First-principles data

## Cs2NaAlI6 (#164)
LDA results
conventional cell volume: 384.6 Å³
number of formula units Z: 1

## Mg2NiIr3Si4 (#115)
r2SCAN results
conventional cell volume (Z = 1): 151.3 Å³
volume per atom: 15.13 Å³

## In2GaAs3 (#44)
MACE-MPA-0 (machine-learned potential) results
conventional cell volume (12 atoms): 332.7 Å³
volume per atom: 27.72 Å³

## Rh2Al2Si (P-3m1)
mBEEF results
conventional cell volume (5 atoms): 72.74 Å³
volume per atom: 14.55 Å³